Computed values

[PET-OMat-S (machine-learned potential)] Rh2LaSi2 [I4/mmm, #139]: cell volume V = 177.0 Å³, number of formula units Z = 2, volume per atom = 17.70 Å³
[MACE-MPA-0 (machine-learned potential)] PtSb2 [Fm-3m]: cell volume V = 295.1 Å³, number of atoms in the cell = 12